Simulation summary

[HSE06+D3] ScBiSb2S3Te3 (Pm): energy of mixing from Bi2Sb2S3Te3 and Sc2Sb2S3Te3 in the Pm structure = -10.80 meV/atom